Simulation summary

Q: What does r²SCAN give for ZnMgS₂ (Pna2₁)?
A: The magnetic moment is 0.00 μB per formula unit.

Q: What does PBE+U give for CoPdK₃O₄ (Cmcm)?
A: The net magnetic moment is 0.00 μB per formula unit.

Q: What does r²SCAN+rVV10 give for Sc₄Bi₂Se₉ (C2/m)?
A: The magnetic moment per formula unit is 0.00 μB.

Q: What does r²SCAN give for Ni₅Zr₃YSb₅ (P1)?
A: The total magnetic moment is 0.00 μB/formula unit.

Task: estimate the r²SCAN result for trirutile nickel antimonate.
Answer: net magnetic moment 0.00 μB per formula unit

Q: What does r²SCAN give for arsenic selenide (As₂Se₃) (Pbcn)?
A: The net moment per formula unit is 0.00 μB.

Task: estimate the r²SCAN result for Cu₉Mg₂Ca (P6₃/mmc).
Answer: net moment per formula unit 0.00 μB

Task: estimate the PBE+D3 result for EuLi₂GeS₄ (I-42m) (remark: in its own antiferromagnetic order).
Answer: total magnetic moment per formula unit 0.00 μB

Q: What does r²SCAN0 give for Hf7Sn8RuF48 (I4/mmm) (remark: the magnetic order is undecided)?
A: The total magnetic moment per formula unit is 2.00 μB.

Task: estimate the r²SCAN result for TlHgCa₃ (I4/mcm).
Answer: total spin moment 0.27 μB per formula unit

Q: What does r²SCAN+rVV10 give for NiSr₂NaCl₃ (P4/mmm)?
A: The net moment per formula unit is 0.00 μB.

Q: What does r²SCAN+rVV10 give for ZrMg₂N₂ (P-3m1)?
A: The M_tot per f.u. is 0.00 μB.

Q: What does r²SCAN+U give for CoLi₄O₅ (P6₃/mmc)?
A: The total magnetic moment per formula unit is 0.00 μB.

Q: What does mBEEF give for FeMnNi₂ (P4/mmm)?
A: The total magnetic moment is 7.57 μB per formula unit.

Task: estimate the r²SCAN+rVV10 result for RbInC₂O₆ (R-3m).
Answer: M_tot per f.u. 0.00 μB

Task: estimate the r²SCAN+rVV10 result for Ru₂MgTe₅ (Pca2₁).
Answer: magnetic moment 0.00 μB/formula unit